DFT results

We ran r2SCAN+rVV10 on LiGaTe2 (P-3m1) and found that its unit cell volume is 231.8 Å³ and its number of atoms in the cell is 8.
When tetragonal CuAgB2S4 (I-4, tetragonal) is calculated with r2SCAN, the unit cell volume (16 atoms) is 242.4 Å³ and the volume per atom is 15.15 Å³.
When Y2IrAuC (P4/mmm) is calculated with r2SCAN, the unit cell volume is 96.15 Å³, the number of formula units Z is 1 and the volume per atom is 19.23 Å³.
We ran MACE-MPA-0 (machine-learned potential) on cubic AgAuYCa (F-43m, cubic) and found that its unit cell volume is 385.6 Å³ and its number of formula units Z is 4.
When BiSbTe3 (Immm) is calculated with PBE, the unit cell volume (20 atoms) is 664.9 Å³ and the volume per atom is 33.25 Å³.
We ran CHGNet 0.3.0 (machine-learned potential) on 2H-copper scandium oxide and found that its unit cell volume (Z = 2) is 104.3 Å³.
When orthorhombic SnKSeCl (Pmn21, orthorhombic) is calculated with r2SCAN+rVV10, the unit cell volume (Z = 2) is 231.8 Å³.
When hexagonal MnS (manganese(II) sulfide) (P63/mmc, hexagonal) is calculated with PBE (remark: not the ground state), the unit cell volume (4 atoms) is 65.26 Å³.
We ran PBEsol on cubic SnAlPd (F-43m, cubic) and found that its unit cell volume (Z = 4) is 231.9 Å³.
We ran HSE06+D3(BJ) on monoclinic Zr2SSeTe2 (Pm, monoclinic) and found that its unit cell volume (6 atoms) is 152.3 Å³.
We ran HSE06+D3 on SbSiSe3 (R-3) and found that its unit cell volume (hexagonal axes, Z = 6) is 744.6 Å³.
When monoclinic LiKSi2O5 (P21, monoclinic) is calculated with r2SCAN, the unit cell volume is 235.3 Å³, the number of atoms in the cell is 18 and the volume per atom is 13.07 Å³.
When trigonal ThCoBr (P-3m1, trigonal) is calculated with r2SCAN+rVV10, the unit cell volume (6 atoms) is 149.0 Å³ and the volume per atom is 24.84 Å³.
When rhombohedral AlBiO3 (R3m, rhombohedral) is calculated with PBE, the unit cell volume (hexagonal axes) is 173.8 Å³ and the number of formula units Z is 3.
We ran PBEsol on monoclinic Tl2NaKO2 (Cm, monoclinic) and found that its unit cell volume (12 atoms) is 258.1 Å³.
We ran r2SCAN+D4 on rhombohedral Mg2SCl2 (R-3m, rhombohedral) and found that its unit cell volume (hexagonal axes, 15 atoms) is 303.4 Å³.
When orthorhombic HgMgSrBaN (Pmmm, orthorhombic) is calculated with PBEsol, the unit cell volume is 381.0 Å³ and the number of atoms in the cell is 15.
When monoclinic Au3AgBa4Sb4 (C2, monoclinic) is calculated with r2SCAN, the unit cell volume (24 atoms) is 756.2 Å³.
When trigonal Nb5Sc4C4N5 (P-3m1, trigonal) is calculated with PBEsol, the unit cell volume (18 atoms) is 197.5 Å³.
We ran TM on tetragonal Be5Se2Te3 (I-4m2, tetragonal) and found that its unit cell volume is 397.4 Å³, its number of formula units Z is 2 and its volume per atom is 19.87 Å³.
When V2CSi (R-3m) is calculated with r2SCAN, the unit cell volume (hexagonal axes) is 137.1 Å³ and the number of atoms in the cell is 12.
We ran PBEsol on trigonal GeSi5C6 (P3m1, trigonal) and found that its unit cell volume (12 atoms) is 128.1 Å³ and its volume per atom is 10.67 Å³.
We ran r2SCAN+rVV10 on monoclinic Ra2P2Se6 (P21/c, monoclinic) and found that its unit cell volume is 591.0 Å³ and its number of formula units Z is 2.
We ran r2SCAN+rVV10 on hexagonal Mg2TeSe (P63/mmc, hexagonal) and found that its unit cell volume is 184.9 Å³ and its number of atoms in the cell is 8.